With DFT-r2SCAN, we obtain for Hf2VFe3 (space group R-3m) a nearest-neighbour V–Fe distance of 2.50 Å and a nearest-neighbour Hf–Fe distance of 2.93 Å.

Calculations on ZrCoIrZn (space group F-43m) with DFT-r2SCAN yield a nearest-neighbour Co–Zn distance of 2.69 Å, a nearest-neighbour Zr–Co distance of 2.69 Å and a nearest-neighbour Zr–Ir distance of 2.69 Å.

With DFT-r2SCAN, we obtain for NbVW2 (space group Immm) a nearest-neighbour V–W distance of 2.69 Å and a nearest-neighbour Nb–V distance of 2.74 Å.

With DFT-r2SCAN, we obtain for CuAgAuZn (space group F-43m) a nearest-neighbour Ag–Zn distance of 2.69 Å, a nearest-neighbour Cu–Ag distance of 2.69 Å and a nearest-neighbour Cu–Au distance of 2.69 Å.